Calculated properties

Nb7Tl2C6 (space group P-3m1) was studied in r²SCAN, where its unit cell volume (15 atoms) equals 202.9 Å³.

Au6Si (gold silicide) (space group R-3m) was studied in SevenNet-l3i5 (machine-learned potential), where its unit cell volume (hexagonal axes) equals 377.7 Å³, its number of formula units Z equals 3 and its volume per atom equals 17.99 Å³.